SrPt$_2$SnGe [P4/nmm] was studied in r²SCAN, where its convex hull distance ΔE$_{hull}$ equals 5 meV atom⁻¹, its E$_{coh}$ per atom equals 4.91 eV/atom, its N(E$_F$) equals 0.41 per eV per atom, its band-structure Sommerfeld coefficient γ$_{band}$ equals 4.85 mJ/(mol K²), its density equals 10.46 g/cc and its DFT+SOC formation energy equals -0.827 eV/atom. Within r²SCAN+rVV10, a-SiBO$_x$ (Si:B = 88:12) (remark: a learned potential made the glass; the cells have voids) is found to have a vibrational entropy at 300 K of 1.66 k_B per atom and an E$_{ZPE}$ of 108 meV atom⁻¹. Ti$_8$CN$_2$ [C2/m] was studied in r²SCAN, where its convex hull distance ΔE$_{hull}$ equals 86 meV atom⁻¹, its E$_{coh}$ per atom equals 5.89 eV/atom, its N(E$_F$) equals 0.40 per eV per atom, its band-structure Sommerfeld coefficient γ$_{band}$ equals 10.3 mJ/(mol K²) and its density equals 4.68 g/cc. TiMnCoGa [F-43m] was studied in r²SCAN, where its convex hull distance ΔE$_{hull}$ equals 100 meV atom⁻¹, its E$_{coh}$ per atom equals 4.18 eV/atom, its N(E$_F$) equals 0.81 per eV per atom, its band-structure Sommerfeld coefficient γ$_{band}$ equals 7.64 mJ/(mol K²) and its density equals 7.12 g/cc. Within r²SCAN, CaTe$_2$ [I4/mcm] is found to have a lowest zone-center optical phonon frequency (negative if imaginary) of 48.35 cm-1, a C$_p$ at room temperature of 75.00 J/(mol K) and an entropy at 298.15 K of 131.70 J/(mol K). CoNi5Ga2 [Pbam] was studied in r²SCAN, where its convex hull distance ΔE$_{hull}$ equals 35 meV atom⁻¹, its E$_{coh}$ per atom equals 4.44 eV/atom, its N(E$_F$) equals 0.56 per eV per atom, its band-structure Sommerfeld coefficient γ$_{band}$ equals 10.64 mJ/(mol K²) and its density equals 9.12 g/cc. Mg4CdS5 [I-4m2] was studied in r²SCAN, where its heat capacity at constant volume (50 K) equals 50 J/(mol K), its heat capacity at constant volume (100 K) equals 115 J/(mol K), its heat capacity at constant volume (200 K) equals 193 J/(mol K), its heat capacity at constant volume (298 K) equals 221 J/(mol K), its heat capacity at constant volume (600 K) equals 242 J/(mol K) and its heat capacity at constant volume (1000 K) equals 247 J/(mol K). Within r²SCAN, Ni2Al2Si [Pmmn] is found to have a convex hull distance ΔE$_{hull}$ of 57 meV atom⁻¹, an E$_{coh}$ per atom of 4.78 eV/atom, a N(E$_F$) of 0.30 per eV per atom, a band-structure Sommerfeld coefficient γ$_{band}$ of 3.50 mJ/(mol K²) and a density of 5.09 g/cc.